Calculated properties

FeCoMn2B4 (space group Pm, No. 6)
functional: DFT (LDA)
remark: another spin order may be lower
net magnetic moment per formula unit: 4.52 μB

Ag3TaTe2Se2 (space group Cmm2, No. 35)
functional: DFT (r2SCAN)
net magnetic moment per formula unit: 0.00 μB

SnMnS3 (space group P21/m, No. 11)
functional: mBEEF
remark: another spin order may be lower
net magnetic moment per formula unit: 3.03 μB

V2O2IBr3 (space group P1, No. 1)
functional: optB88-vdW
remark: another spin order may be lower
net magnetic moment per formula unit: 1.99 μB

AgCd2AlS4 (space group I-42m, No. 121)
functional: hybrid DFT (HSE06)
net magnetic moment per formula unit: 0.00 μB

CoCu (space group P2/m)
functional: DFT (LDA)
remark: another spin order may be lower
net magnetic moment per formula unit: 1.45 μB

LiLu3Co2C3 (space group Cccm, No. 66)
functional: DFT (r2SCAN)
net magnetic moment per formula unit: 0.00 μB

Ra2BaWO6 (space group Fm-3m, No. 225)
functional: hybrid DFT (HSE06)
net magnetic moment per formula unit: 0.00 μB

BaNiO3 (space group Pnma)
functional: hybrid DFT (HSE06)
net magnetic moment per formula unit: 0.00 μB

Y2FeAu (space group P4/mmm, No. 123)
functional: LDA (VWN)
remark: doubtful
net magnetic moment per formula unit: 0.00 μB

KEuSiS4 (space group P21, No. 4)
functional: revPBE
net magnetic moment per formula unit: 6.00 μB

CrGa (space group Cmcm, No. 63)
functional: PBEsol+SOC
remark: another spin order may be lower
net magnetic moment per formula unit: 0.82 μB

Mg2Ir3Al2 (space group I4/mmm, No. 139)
functional: DFT (r2SCAN)
net magnetic moment per formula unit: 0.00 μB

Fe6SnGe (space group P4/mmm)
functional: LDA (VWN)
net magnetic moment per formula unit: 12.90 μB

Tl3Mn2PdCl9 (space group P-3m1)
functional: r²SCAN+U+rVV10
net magnetic moment per formula unit: 0.00 μB

Bi2MnF8 (space group C2/m)
functional: r²SCAN+U
net magnetic moment per formula unit: 0.00 μB

Cr46Rh7Al6 (space group I4/mmm)
functional: DFT (r2SCAN)
remark: the magnetic order is undecided
net magnetic moment per formula unit: 5.54 μB

MnRh3 (space group Pm-3m, No. 221)
functional: DFT (r2SCAN)
net magnetic moment per formula unit: 0.00 μB

Ca2As (space group I4/mmm, No. 139)
functional: r²SCAN+rVV10
net magnetic moment per formula unit: 0.00 μB

Co4Zn5Ge3 (space group P4mm)
functional: DFT (r2SCAN)
remark: the magnetic order is undecided
net magnetic moment per formula unit: 0.00 μB

Fe3Ir2 (space group C2/m, No. 12)
functional: DFT (r2SCAN)
net magnetic moment per formula unit: 0.00 μB

Hf2Ta2O9 (space group P2/m, No. 10)
functional: DFT (r2SCAN)
net magnetic moment per formula unit: 0.00 μB

Co13Ga3 (space group Amm2, No. 38)
functional: DFT (r2SCAN)
net magnetic moment per formula unit: 21.42 μB

ZrSe4 (space group Cmmm, No. 65)
functional: HSE06+D3
net magnetic moment per formula unit: 0.00 μB